Calculated properties

r2SCAN+rVV10 gives CrB-type VB a volume of the unit cell (Z = 4) of 71.44 Å³.

optB88-vdW gives PtTiCuAl (P4_2/mmc, #131) a volume of the unit cell (8 atoms) of 115.5 Å³ and a volume per atom of 14.43 Å³.

DFT (r2SCAN) predicts that CaLuS2 (P4/mmm, #123) has a volume of the unit cell of 83.35 Å³ and a number of atoms in the cell of 4.

DFT (PBEsol) predicts that TaSi (Cmmm, #65) has a volume of the unit cell (Z = 2) of 61.75 Å³.

SevenNet-0 (machine-learned potential) predicts that HfMoCo2Si2 (Pmc2_1, #26) has a volume of the unit cell (Z = 2) of 162.9 Å³.

HSE06+D3(BJ) gives InSbSeTe2 (C2/m, #12) a volume of the unit cell of 565.7 Å³, a number of atoms in the cell of 20 and a volume per atom of 28.29 Å³.

DFT (PBEsol) gives Al2PAs (P-4m2, #115) a volume of the unit cell of 86.44 Å³ and a number of formula units Z of 1.

DFT (r2SCAN) predicts that Pt5Ga3 (Cmmm, #65) has a volume of the unit cell (16 atoms) of 237.9 Å³.